Computed values

- Ga6Ge4O15 (No. 143): r2SCAN meta-GGA net magnetic moment μ 0.00 μB/atom
- fluorite-type chromium dioxide (No. 225): PBEsol+U+SOC net magnetic moment μ 0.67 μB/atom; vs experiment: CrO2 (rutile, P42/mnm): saturation moment per atom 0.667 μB
- Na3Sr(BO3)2 (P-3m1): r2SCAN meta-GGA net magnetic moment μ 0.08 μB/atom
- CeSeH (No. 194): PBEsol+SOC net magnetic moment μ 0.31 μB/atom
- Rh6Sm2BC (No. 225): HISS net magnetic moment μ 0.93 μB/atom
- Ag4Mn3Te8 (R-3m): r2SCAN+rVV10 net magnetic moment μ 0.72 μB/atom
- PbRhRuO6 (No. 149), pressurized to 8 GPa: r2SCAN meta-GGA net magnetic moment μ 0.33 μB/atom
- InLa6Ge2 (No. 71): r2SCAN meta-GGA net magnetic moment μ 0.10 μB/atom